Simulation summary

When Ga2PN (space group P3m1) is calculated with PBE, the volume of the conventional unit cell (Z = 1) is 65.90 Å³.
When As1 Nb6 Si1 (space group Pm-3) is calculated with MACE-MPA-0 (machine-learned potential), the volume of the conventional unit cell (8 atoms) is 136.1 Å³ and the volume per atom is 17.01 Å³.
We ran r²SCAN+rVV10 on wurtzite MgS (space group P63mc) and found that its volume of the conventional unit cell is 90.04 Å³ and its number of formula units Z is 2.
We ran PBEsol on ZrO2 (space group P42/nmc) (remark: doubtful: two programs disagree under PBEsol) and found that its volume of the conventional unit cell is 66.59 Å³ and its number of formula units Z is 2.
We ran r²SCAN+rVV10 on cobalt(II) telluride (CoTe) (space group P63/mmc) and found that its volume of the conventional unit cell is 73.32 Å³ and its number of atoms in the cell is 4.
We ran PBEsol on Al2 As3 Ga1 In1 P1 (space group Pm) and found that its volume of the conventional unit cell is 187.0 Å³ and its number of atoms in the cell is 8.
When As2 Ho2 Ni1 (space group P63/mmc) is calculated with r2SCAN, the volume of the conventional unit cell is 201.9 Å³ and the number of atoms in the cell is 10.
We ran r²SCAN+rVV10 on Ag1 Nd2 Se1 (space group Cmcm) and found that its volume of the conventional unit cell (16 atoms) is 427.7 Å³ and its volume per atom is 26.73 Å³.